DFT results

| Compound | Symmetry | Functional | Density ρ [g cm⁻³] | E_compound − E_competing phases [meV/atom] | Cohesion energy [eV atom⁻¹] |
|---|---|---|---|---|---|
| rhombohedral O12TeTl6 | R-3, rhombohedral | r2SCAN | 9.91 | -26 | 3.46 |